Calculated properties

At the HSE06 with spin–orbit coupling level, defect chalcopyrite CdIn2Te4 [I-4] shows a ratio of a-axis electrical conductivity to relaxation time at 900 K without doping of 0.00069 ×10¹⁸ per Ω m s and a conductivity-to-relaxation-time ratio (undoped, c direction, 900 K) of 0.00049 ×10¹⁸ per Ω m s.
At the HSE06 with spin–orbit coupling level, indium monotelluride [#166] shows a ratio of a-axis electrical conductivity to relaxation time at 600 K without doping of 0.0010 ×10¹⁸ per Ω m s, a ratio of a-axis electrical conductivity to relaxation time at 900 K without doping of 0.028 ×10¹⁸ per Ω m s, a conductivity-to-relaxation-time ratio (undoped, c direction, 600 K) of 0.0027 ×10¹⁸ per Ω m s and a conductivity-to-relaxation-time ratio (undoped, c direction, 900 K) of 0.068 ×10¹⁸ per Ω m s.
According to HSE06 with spin–orbit coupling, BaAg2SiTe3Se [P1] has a largest principal value of the undoped σ/τ tensor at 300 K of 2.4e-05 ×10¹⁸ per Ω m s, a largest principal value of the undoped σ/τ tensor at 600 K of 0.014 ×10¹⁸ per Ω m s, a largest principal value of the undoped σ/τ tensor at 900 K of 0.14 ×10¹⁸ per Ω m s, an electrical conductivity divided by relaxation time (undoped, second-best conducting axis, 300 K) of 2.1e-05 ×10¹⁸ per Ω m s, an electrical conductivity divided by relaxation time (undoped, second-best conducting axis, 600 K) of 0.012 ×10¹⁸ per Ω m s and an electrical conductivity divided by relaxation time (undoped, second-best conducting axis, 900 K) of 0.13 ×10¹⁸ per Ω m s.
According to r2SCAN with spin–orbit coupling, Cu2C3S3 [P-1] (remark: The undoped crystal's own electrons and holes change the coefficient by 10 μV/K or more up to 10²¹ per cm³ at 300 K, up to 10²¹ at 600 K and up to 10²¹ at 900 K, and the second set's often at heavier doping and lower temperature too. Those values, of which some even have their sign reversed, hang on the overlap, and on giving electrons and holes the same relaxation time. r2SCAN can close a real gap. HSE06 gives these bands no gap) has an electrical conductivity divided by relaxation time (undoped, third-best conducting axis, 300 K) of 20 ×10¹⁸ per Ω m s, an electrical conductivity divided by relaxation time (undoped, third-best conducting axis, 600 K) of 20 ×10¹⁸ per Ω m s and an electrical conductivity divided by relaxation time (undoped, third-best conducting axis, 900 K) of 20 ×10¹⁸ per Ω m s.
At the HSE06 with spin–orbit coupling level, W₂MoTe₄Se₂ [#156] shows an electrical conductivity per relaxation time σ/τ of the undoped material at 300 K of 0.0012 ×10¹⁸ per Ω m s, an electrical conductivity per relaxation time σ/τ of the undoped material at 600 K of 0.10 ×10¹⁸ per Ω m s and an electrical conductivity per relaxation time σ/τ of the undoped material at 900 K of 0.52 ×10¹⁸ per Ω m s.
At the r2SCAN with spin–orbit coupling level, Sr₂Ag₂ZrS₅ [#12] (remark: The undoped crystal's own electrons and holes change the coefficient by 10 μV/K or more up to 10¹⁸ per cm³ at 600 K and up to 10¹⁹ at 900 K, and the second set's often at heavier doping and lower temperature too. Those values, of which some even have their sign reversed, hang on the gap, and on giving electrons and holes the same relaxation time. r2SCAN usually makes a gap too narrow. HSE06 gives these bands a gap of 1.16 eV) shows an electrical conductivity divided by relaxation time (undoped, third-best conducting axis, 300 K) of 4.8e-06 ×10¹⁸ per Ω m s, an electrical conductivity divided by relaxation time (undoped, third-best conducting axis, 600 K) of 0.0046 ×10¹⁸ per Ω m s and an electrical conductivity divided by relaxation time (undoped, third-best conducting axis, 900 K) of 0.055 ×10¹⁸ per Ω m s.
At the HSE06 with spin–orbit coupling level, K2GeAs2 [Ibam] shows a ratio of a-axis electrical conductivity to relaxation time at 900 K without doping of 0.00032 ×10¹⁸ per Ω m s, an intrinsic electrical conductivity in the b direction divided by the relaxation time at 900 K of 0.00030 ×10¹⁸ per Ω m s and a conductivity-to-relaxation-time ratio (undoped, c direction, 900 K) of 0.0012 ×10¹⁸ per Ω m s.
At the HSE06 with spin–orbit coupling level, tetraindium triselenide [#58] shows a ratio of a-axis electrical conductivity to relaxation time at 300 K without doping of 1.1e-05 ×10¹⁸ per Ω m s, a ratio of a-axis electrical conductivity to relaxation time at 600 K without doping of 0.0083 ×10¹⁸ per Ω m s, a ratio of a-axis electrical conductivity to relaxation time at 900 K without doping of 0.10 ×10¹⁸ per Ω m s, an intrinsic electrical conductivity in the b direction divided by the relaxation time at 300 K of 2e-05 ×10¹⁸ per Ω m s, an intrinsic electrical conductivity in the b direction divided by the relaxation time at 600 K of 0.014 ×10¹⁸ per Ω m s and an intrinsic electrical conductivity in the b direction divided by the relaxation time at 900 K of 0.16 ×10¹⁸ per Ω m s.
According to HSE06 with spin–orbit coupling, Cu₂HgO₄ [#88] has a ratio of a-axis electrical conductivity to relaxation time at 900 K without doping of 0.00092 ×10¹⁸ per Ω m s and a conductivity-to-relaxation-time ratio (undoped, c direction, 900 K) of 0.00044 ×10¹⁸ per Ω m s.
According to r2SCAN with spin–orbit coupling, anti-Ruddlesden–Popper Ca₄As₂O [#139] has a ratio of a-axis electrical conductivity to relaxation time at 900 K without doping of 0.00054 ×10¹⁸ per Ω m s and a conductivity-to-relaxation-time ratio (undoped, c direction, 900 K) of 0.00020 ×10¹⁸ per Ω m s.
According to r2SCAN with spin–orbit coupling, Cd₅TeS₄ [#160] (remark: The undoped crystal's own electrons and holes change the coefficient by 10 μV/K or more up to 10¹⁹ per cm³ at 300 K, up to 10¹⁹ at 600 K and up to 10²⁰ at 900 K, and the second set's often at heavier doping and lower temperature too. Those values, of which some even have their sign reversed, hang on the gap, and on giving electrons and holes the same relaxation time. r2SCAN can close a real gap. HSE06 gives these bands a gap of 0.31 eV) has a ratio of a-axis electrical conductivity to relaxation time at 300 K without doping of 0.77 ×10¹⁸ per Ω m s, a ratio of a-axis electrical conductivity to relaxation time at 600 K without doping of 1.9 ×10¹⁸ per Ω m s, a ratio of a-axis electrical conductivity to relaxation time at 900 K without doping of 3.2 ×10¹⁸ per Ω m s, a conductivity-to-relaxation-time ratio (undoped, c direction, 300 K) of 0.39 ×10¹⁸ per Ω m s, a conductivity-to-relaxation-time ratio (undoped, c direction, 600 K) of 1.1 ×10¹⁸ per Ω m s and a conductivity-to-relaxation-time ratio (undoped, c direction, 900 K) of 1.9 ×10¹⁸ per Ω m s.
At the r2SCAN with spin–orbit coupling level, Sr₃Al₂Ge₂ [#71] (remark: The undoped crystal's own electrons and holes change the coefficient by 10 μV/K or more up to 10²¹ per cm³ at 300 K, up to 10²¹ at 600 K and up to 10²¹ at 900 K, and the second set's often at heavier doping and lower temperature too. Those values, of which some even have their sign reversed, hang on the overlap, and on giving electrons and holes the same relaxation time. r2SCAN can close a real gap. HSE06 gives these bands no gap) shows an electrical conductivity per relaxation time σ/τ of the undoped material at 300 K of 110 ×10¹⁸ per Ω m s, an electrical conductivity per relaxation time σ/τ of the undoped material at 600 K of 110 ×10¹⁸ per Ω m s and an electrical conductivity per relaxation time σ/τ of the undoped material at 900 K of 110 ×10¹⁸ per Ω m s.
At the r2SCAN with spin–orbit coupling level, PrAsS [#62] (remark: The undoped crystal's own electrons and holes change the coefficient by 10 μV/K or more up to 10¹⁸ per cm³ at 300 K, up to 10¹⁹ at 600 K and up to 10²⁰ at 900 K, and the second set's often at heavier doping and lower temperature too. Those values, of which some even have their sign reversed, hang on the gap, and on giving electrons and holes the same relaxation time. r2SCAN usually makes a gap too narrow. In the DFT code and without spin-orbit coupling, HSE06 gives these bands a gap of 0.05 eV) shows a conductivity-to-relaxation-time ratio (undoped, c direction, 300 K) of 0.68 ×10¹⁸ per Ω m s, a conductivity-to-relaxation-time ratio (undoped, c direction, 600 K) of 3.6 ×10¹⁸ per Ω m s and a conductivity-to-relaxation-time ratio (undoped, c direction, 900 K) of 7.3 ×10¹⁸ per Ω m s.
According to r2SCAN with spin–orbit coupling, ScPSe₂S₂ [#2] has an electrical conductivity per relaxation time σ/τ of the undoped material at 900 K of 0.00062 ×10¹⁸ per Ω m s.
According to r2SCAN with spin–orbit coupling, Ca₅Al₂P₆ [#55] (remark: The undoped crystal's own electrons and holes change the coefficient by 10 μV/K or more up to 10¹⁹ per cm³ at 900 K, and the second set's often at heavier doping and lower temperature too. Those values hang on the gap, and on giving electrons and holes the same relaxation time. r2SCAN usually makes a gap too narrow. HSE06 gives these bands a gap of 1.19 eV) has an electrical conductivity per relaxation time σ/τ of the undoped material at 600 K of 0.0046 ×10¹⁸ per Ω m s and an electrical conductivity per relaxation time σ/τ of the undoped material at 900 K of 0.095 ×10¹⁸ per Ω m s.
According to r2SCAN with spin–orbit coupling, Ag₃VSeS₃ [#160] (remark: The undoped crystal's own electrons and holes change the coefficient by 10 μV/K or more up to 10¹⁸ per cm³ at 600 K and up to 10¹⁹ at 900 K, and the second set's often at heavier doping and lower temperature too. Those values hang on the gap, and on giving electrons and holes the same relaxation time. r2SCAN usually makes a gap too narrow. HSE06 gives these bands a gap of 1.67 eV) has a ratio of a-axis electrical conductivity to relaxation time at 600 K without doping of 0.0074 ×10¹⁸ per Ω m s, a ratio of a-axis electrical conductivity to relaxation time at 900 K without doping of 0.19 ×10¹⁸ per Ω m s, a conductivity-to-relaxation-time ratio (undoped, c direction, 600 K) of 0.0067 ×10¹⁸ per Ω m s and a conductivity-to-relaxation-time ratio (undoped, c direction, 900 K) of 0.17 ×10¹⁸ per Ω m s.
At the r2SCAN with spin–orbit coupling level, NaCuZrS3 [Cmcm] (remark: The undoped crystal's own electrons and holes change the coefficient by 10 μV/K or more up to 10¹⁸ per cm³ at 600 K and up to 10¹⁹ at 900 K, and the second set's often at heavier doping and lower temperature too. Those values hang on the gap, and on giving electrons and holes the same relaxation time. r2SCAN usually makes a gap too narrow. HSE06 gives these bands a gap of 1.40 eV) shows an electrical conductivity per relaxation time σ/τ of the undoped material at 600 K of 0.0059 ×10¹⁸ per Ω m s and an electrical conductivity per relaxation time σ/τ of the undoped material at 900 K of 0.13 ×10¹⁸ per Ω m s.
At the r2SCAN with spin–orbit coupling level, Ag₄CdGe₂S₇ [#9] (remark: The undoped crystal's own electrons and holes change the coefficient by 10 μV/K or more up to 10¹⁸ per cm³ at 900 K, and the second set's often at heavier doping and lower temperature too. Those values hang on the gap, and on giving electrons and holes the same relaxation time. r2SCAN usually makes a gap too narrow. HSE06 gives these bands a gap of 1.85 eV) shows a largest principal value of the undoped σ/τ tensor at 900 K of 0.0096 ×10¹⁸ per Ω m s, an electrical conductivity divided by relaxation time (undoped, second-best conducting axis, 900 K) of 0.0079 ×10¹⁸ per Ω m s and an electrical conductivity divided by relaxation time (undoped, third-best conducting axis, 900 K) of 0.0076 ×10¹⁸ per Ω m s.
According to HSE06 with spin–orbit coupling, Ge5Si11 [P1] has an electrical conductivity per relaxation time σ/τ of the undoped material at 600 K of 0.00040 ×10¹⁸ per Ω m s and an electrical conductivity per relaxation time σ/τ of the undoped material at 900 K of 0.022 ×10¹⁸ per Ω m s.
At the r2SCAN with spin–orbit coupling level, Y2Cu2O2TeSe [P4mm] shows a ratio of a-axis electrical conductivity to relaxation time at 900 K without doping of 0.0011 ×10¹⁸ per Ω m s and a conductivity-to-relaxation-time ratio (undoped, c direction, 900 K) of 0.00037 ×10¹⁸ per Ω m s.
According to HSE06 with spin–orbit coupling, tsumoite (bismuth monotelluride) has a ratio of a-axis electrical conductivity to relaxation time at 300 K without doping of 9.9 ×10¹⁸ per Ω m s, a ratio of a-axis electrical conductivity to relaxation time at 600 K without doping of 15 ×10¹⁸ per Ω m s and a ratio of a-axis electrical conductivity to relaxation time at 900 K without doping of 20 ×10¹⁸ per Ω m s.
At the r2SCAN with spin–orbit coupling level, MgGeSe₂ [#164] (remark: The undoped crystal's own electrons and holes change the coefficient by 10 μV/K or more up to 10¹⁸ per cm³ at 900 K, and the second set's often at heavier doping and lower temperature too. Those values hang on the gap, and on giving electrons and holes the same relaxation time. r2SCAN usually makes a gap too narrow. HSE06 gives these bands a gap of 1.33 eV) shows a ratio of a-axis electrical conductivity to relaxation time at 600 K without doping of 0.00014 ×10¹⁸ per Ω m s, a ratio of a-axis electrical conductivity to relaxation time at 900 K without doping of 0.0099 ×10¹⁸ per Ω m s, a conductivity-to-relaxation-time ratio (undoped, c direction, 600 K) of 0.00011 ×10¹⁸ per Ω m s and a conductivity-to-relaxation-time ratio (undoped, c direction, 900 K) of 0.012 ×10¹⁸ per Ω m s.
At the r2SCAN with spin–orbit coupling level, BaRu₂Ge₂ [#70] (remark: The undoped crystal's own electrons and holes change the coefficient by 10 μV/K or more up to 10²¹ per cm³ at 300 K, up to 10²¹ at 600 K and up to 10²¹ at 900 K, and the second set's often at heavier doping and lower temperature too. Those values hang on the overlap, and on giving electrons and holes the same relaxation time. HSE06 gives these bands no gap) shows an electrical conductivity per relaxation time σ/τ of the undoped material at 300 K of 57 ×10¹⁸ per Ω m s, an electrical conductivity per relaxation time σ/τ of the undoped material at 600 K of 62 ×10¹⁸ per Ω m s and an electrical conductivity per relaxation time σ/τ of the undoped material at 900 K of 70 ×10¹⁸ per Ω m s.
According to r2SCAN with spin–orbit coupling, Ca₃BN₃ [#123] (remark: The undoped crystal's own electrons and holes change the coefficient by 10 μV/K or more up to 10¹⁸ per cm³ at 900 K, and the second set's often at heavier doping and lower temperature too. Those values hang on the gap, and on giving electrons and holes the same relaxation time. r2SCAN usually makes a gap too narrow. HSE06 gives these bands a gap of 1.32 eV) has a ratio of a-axis electrical conductivity to relaxation time at 600 K without doping of 0.0014 ×10¹⁸ per Ω m s, a ratio of a-axis electrical conductivity to relaxation time at 900 K without doping of 0.042 ×10¹⁸ per Ω m s, a conductivity-to-relaxation-time ratio (undoped, c direction, 600 K) of 0.0012 ×10¹⁸ per Ω m s and a conductivity-to-relaxation-time ratio (undoped, c direction, 900 K) of 0.034 ×10¹⁸ per Ω m s.
At the r2SCAN with spin–orbit coupling level, wurtzite gallium(III) phosphide [#186] shows a ratio of a-axis electrical conductivity to relaxation time at 900 K without doping of 0.00045 ×10¹⁸ per Ω m s and a conductivity-to-relaxation-time ratio (undoped, c direction, 900 K) of 0.00029 ×10¹⁸ per Ω m s.
According to r2SCAN with spin–orbit coupling, LiBa₂Si₃ [#70] (remark: The undoped crystal's own electrons and holes change the coefficient by 10 μV/K or more up to 10¹⁹ per cm³ at 300 K, up to 10²⁰ at 600 K and up to 10²¹ at 900 K, and the second set's often at heavier doping and lower temperature too. Those values, of which some even have their sign reversed, hang on the gap, and on giving electrons and holes the same relaxation time. r2SCAN usually makes a gap too narrow. HSE06 gives these bands a gap of 0.34 eV) has a ratio of a-axis electrical conductivity to relaxation time at 300 K without doping of 0.057 ×10¹⁸ per Ω m s, a ratio of a-axis electrical conductivity to relaxation time at 600 K without doping of 1.0 ×10¹⁸ per Ω m s, a ratio of a-axis electrical conductivity to relaxation time at 900 K without doping of 3.0 ×10¹⁸ per Ω m s, an intrinsic electrical conductivity in the b direction divided by the relaxation time at 300 K of 0.069 ×10¹⁸ per Ω m s, an intrinsic electrical conductivity in the b direction divided by the relaxation time at 600 K of 1.5 ×10¹⁸ per Ω m s and an intrinsic electrical conductivity in the b direction divided by the relaxation time at 900 K of 4.5 ×10¹⁸ per Ω m s.
At the HSE06 with spin–orbit coupling level, In₂Te₂S [#109] shows an electrical conductivity per relaxation time σ/τ of the undoped material at 900 K of 9.4e-05 ×10¹⁸ per Ω m s.
At the r2SCAN with spin–orbit coupling level, YBiO₄ [#13] (remark: The undoped crystal's own electrons and holes change the coefficient by 10 μV/K or more up to 10¹⁸ per cm³ at 900 K, and the second set's often at heavier doping and lower temperature too. Those values hang on the gap, and on giving electrons and holes the same relaxation time. r2SCAN usually makes a gap too narrow. HSE06 gives these bands a gap of 2.20 eV) shows a largest principal value of the undoped σ/τ tensor at 900 K of 0.0082 ×10¹⁸ per Ω m s, an electrical conductivity divided by relaxation time (undoped, second-best conducting axis, 900 K) of 0.0051 ×10¹⁸ per Ω m s and an electrical conductivity divided by relaxation time (undoped, third-best conducting axis, 900 K) of 0.0046 ×10¹⁸ per Ω m s.
At the HSE06 with spin–orbit coupling level, Ag₂SnSiTe₄ [#42] shows an electrical conductivity per relaxation time σ/τ of the undoped material at 600 K of 0.0058 ×10¹⁸ per Ω m s and an electrical conductivity per relaxation time σ/τ of the undoped material at 900 K of 0.10 ×10¹⁸ per Ω m s.
At the HSE06 with spin–orbit coupling level, SrCaZnAsP [#36] shows an electrical conductivity per relaxation time σ/τ of the undoped material at 900 K of 0.00091 ×10¹⁸ per Ω m s.
According to HSE06 with spin–orbit coupling, CaAuScSe3 [P21/m] has a largest principal value of the undoped σ/τ tensor at 300 K of 0.084 ×10¹⁸ per Ω m s, a largest principal value of the undoped σ/τ tensor at 600 K of 1.2 ×10¹⁸ per Ω m s, a largest principal value of the undoped σ/τ tensor at 900 K of 3.5 ×10¹⁸ per Ω m s, an electrical conductivity divided by relaxation time (undoped, second-best conducting axis, 300 K) of 0.033 ×10¹⁸ per Ω m s, an electrical conductivity divided by relaxation time (undoped, second-best conducting axis, 600 K) of 0.58 ×10¹⁸ per Ω m s and an electrical conductivity divided by relaxation time (undoped, second-best conducting axis, 900 K) of 1.9 ×10¹⁸ per Ω m s.
According to r2SCAN with spin–orbit coupling, rutile stannic oxide has an electrical conductivity per relaxation time σ/τ of the undoped material at 900 K of 9.1e-05 ×10¹⁸ per Ω m s.